DFT results

Mn5B2P (I4/mcm)
functional: PBE
unit cell volume (Z = 4): 311.4 Å³
volume per atom: 9.730 Å³

FeNi3 (I4/mmm)
functional: CHGNet 0.3.0 (machine-learned potential)
unit-cell volume (8 atoms): 87.60 Å³

MgNiSb₂O₇ (P1̄)
functional: r2SCAN+U
unit-cell volume (Z = 2): 246.6 Å³

Ni3MnCl8 (P2/m)
functional: r2SCAN+U
unit cell volume (Z = 1): 263.3 Å³

Ti₂TaMo₃ (P3m1)
functional: r2SCAN+D3(BJ)+SOC
cell volume (6 atoms): 95.59 Å³

HgCd₂F₆ (P4₂/mnm)
functional: r2SCAN
unit cell volume (18 atoms): 283.0 Å³

YAu (P6₃/mmc)
functional: MACE-MPA-0 (machine-learned potential)
volume of the conventional unit cell (4 atoms): 106.0 Å³

MgAsN (Pnma)
functional: r2SCAN
volume of the conventional unit cell: 193.9 Å³
number of formula units Z: 4

Y2CoIrB2N2 (P-4m2)
functional: r2SCAN
conventional cell volume: 96.00 Å³
number of atoms in the cell: 8

Ga₅As₄Sb (R3̄m)
functional: GFN1-xTB (tight binding)
volume of the unit cell (hexagonal axes): 602.3 Å³
number of formula units Z: 3

TiMnIrRu (P4̄3m)
functional: r2SCAN
unit cell volume (Z = 4): 228.4 Å³

Mn₃Ge (Pm3̄m)
functional: PBE
unit cell volume (4 atoms): 48.52 Å³